In2Ir2O7 [Fd-3m] by HSE06 => calculated direct band gap 0.98 eV
Fe$_{16}$SnSi$_{15}$O$_{48}$ [P1, no. 1] by r2SCAN+U => crystal density 4.18 g/cm³, E$_{hull}$ (compound itself excluded from the hull) 20 meV atom⁻¹
Cu2ZnB2O6 [#14] by r2SCAN shifted to the HSE06 gap => n (λ = 589 nm, E at 28° to a) 1.69, refractive index at 34° from [001] at a wavelength of 589 nm 1.93, n$_{b}$(589 nm) 1.97
NiAs$_{2}$S$_{4}$ [P2$_{1}$/c, no. 14] by the Bethe-Salpeter equation (on r2SCAN's bands) => S$_{1}$ exciton binding energy (BSE) 0.257 eV, splitting between the lowest singlet and the lowest bright exciton 181 meV, E(first non-dark singlet) − E(S$_{1}$) 82 meV, singlet–triplet exchange splitting of the lowest exciton 441.3 meV
Sc$_{2}$Mn$_{3}$Co intermetallic [Cmcm, no. 63] by r2SCAN => log-log slope of magnetic moment versus volume 1.23, bulk modulus 84.3 GPa
Mn$_{2}$FeCo intermetallic [I4/mmm, no. 139], (100) surface plane, 6.9 Å slab by PBEsol (remark: doubtful) => calculated electronic band gap 0.00 eV
Ga$_{3}$AlSbP$_{3}$ [Pm, no. 6] by PBEsol => bulk modulus 75 GPa
In2TlAl2Sb5 [Imm2] by r2SCAN+SOC => E$_{f}$ -0.18 eV atom⁻¹
FePdSb$_{2}$ (iron palladium antimonide) [P$\bar{3}$m1, no. 164] by r2SCAN+rVV10 => E$_{f}$ -0.14 eV atom⁻¹
monolayer SnS on Ni(110) by r2SCAN+rVV10 (remark: the sheet didn't stay whole) => unrelaxed work of separation W$_{sep}$ 3.004 J/m2, interlayer spacing at the contact 1.405 angstrom, contact work function 4.393 eV, sheet-induced vacuum level shift -0.528 eV
SnTe (tin telluride) [Pnma, no. 62] by HSE06 + SOC => Seebeck coefficient S (undoped, DOS scattering, 900 K) -63 uV/K
Mg2CdS3 [Fdd2], Li on Cd's site, in the growth that favours it most by r2SCAN with HSE06 band edges => ΔH$_{f}$ (E$_{F}$ = E$_{VBM}$ + E$_{g}$/2) 0.39 eV